Computed values

At the GGA-PBEsol level, trigonal Cd-La-Pt-Al compound CdLaPt₂Al₂ in P3̄m1 (remark: without LO-TO splitting) shows a highest Γ-point phonon frequency of 304 cm-1.

At the r²SCAN level, monoclinic LaInO₃ (lanthanum indium oxide) in P2₁/m (remark: without LO-TO splitting) shows a highest Γ-point phonon frequency of 618 cm-1.